Simulation summary

[r2SCAN] Sc2Ir3Si5 (Ibam): unit cell volume (Z = 4) = 629.2 Å³
[r2SCAN] V3Mo2B6 (Cmmm): cell volume (Z = 2) = 200.9 Å³
[r2SCAN] Ga2TaO3 (P2): unit cell volume = 827.4 Å³, number of formula units Z = 10, volume per atom = 13.79 Å³
[r2SCAN] InSc4GaN6 (Cmmm): volume of the conventional unit cell = 271.8 Å³, number of atoms in the cell = 24
[PBEsol] hcp magnesium metal: unit cell volume (2 atoms) = 44.94 Å³
[PBEsol] MgCo4Ga3 (R-3m): unit cell volume (hexagonal axes, Z = 3) = 285.0 Å³
[r²SCAN+rVV10] Bi2ZnO4 (Cc): cell volume V = 419.7 Å³, number of atoms in the cell = 28
[r²SCAN+rVV10] Cs2HgBe11NiHf12Te12 (P1): cell volume V (39 atoms) = 934.8 Å³
[optB88-vdW] 3R-MoS2 (R3m): volume of the conventional unit cell (hexagonal axes) = 165.8 Å³, number of formula units Z = 3
[PBE] Co3NiSi8 (Pmmm): unit-cell volume = 154.7 Å³, number of atoms in the cell = 12
[r²SCAN+rVV10] wurtzite magnesium selenide: unit cell volume = 103.9 Å³, number of atoms in the cell = 4
[PET-OMAD-S (machine-learned potential)] MoPt3Pd3 (P63/m): volume of the conventional unit cell (Z = 2) = 205.9 Å³, volume per atom = 14.71 Å³
[optPBE-vdW] MgRhCuZn (Pmmm): unit cell volume = 57.21 Å³, number of formula units Z = 1, volume per atom = 14.30 Å³
[PET-OMat-S (machine-learned potential)] Ba2CuAu (R3m): cell volume V (hexagonal axes) = 477.8 Å³, number of formula units Z = 3
[r2SCAN] La2NiCu (Amm2): volume of the unit cell (8 atoms) = 192.5 Å³
[WC] hexagonal close-packed titanium: volume of the conventional unit cell = 33.53 Å³, number of atoms in the cell = 2, volume per atom = 16.77 Å³
[PET-MAD-S 1.6+D3(BJ) (machine-learned potential)] GaBNP (P3m1): unit cell volume (4 atoms) = 46.57 Å³, volume per atom = 11.64 Å³
[GFN1-xTB (tight binding)] SiSn (F-43m): unit cell volume = 219.6 Å³, number of formula units Z = 4
[PET-OMAD-S (machine-learned potential)] AlAsO4 (Cmmm): volume of the unit cell (12 atoms) = 110.4 Å³
[PET-OMAD-S (machine-learned potential)] SrTaP2Cl (Ima2): volume of the conventional unit cell = 454.2 Å³, number of atoms in the cell = 20, volume per atom = 22.71 Å³
[r²SCAN+U] layered perovskite potassium tetrafluoromanganate(II): conventional cell volume = 230.2 Å³, number of formula units Z = 2, volume per atom = 16.44 Å³
[r²SCAN+U] TbNi(SO4)(OH)3 (Pnma): cell volume V (Z = 4) = 521.6 Å³
[r2SCAN] Nb4ZnC2 (P63/mmc): cell volume V = 201.3 Å³, number of atoms in the cell = 14
[r2SCAN] U3N5 (P21/c): unit cell volume = 454.4 Å³, number of formula units Z = 4
[r²SCAN+D3(BJ)] NaPt2Se3 (R-3m): unit cell volume (hexagonal axes, Z = 6) = 802.5 Å³
[r²SCAN+rVV10] LaYSb2Te2 (P4mm): unit-cell volume = 176.9 Å³, number of atoms in the cell = 6
[TM] MgMnCu2N (P4/mmm): volume of the conventional unit cell = 60.25 Å³, number of formula units Z = 1, volume per atom = 12.05 Å³
[MACE-MPA-0 (machine-learned potential)] SrPbTiSnO6 (P4/nmm): volume of the conventional unit cell = 262.7 Å³, number of atoms in the cell = 20
[AM05] KLuTe2 (R-3m): unit cell volume (hexagonal axes) = 402.5 Å³, number of formula units Z = 3, volume per atom = 33.54 Å³
[rVV10] PdGeS4 (P2/m): volume of the unit cell = 121.6 Å³, number of atoms in the cell = 6
[PBEsol] Co4Ag3Al (Cm): volume of the conventional unit cell (16 atoms) = 210.6 Å³
[PBEsol] PdNiTe (Pnma): cell volume V = 194.2 Å³, number of formula units Z = 4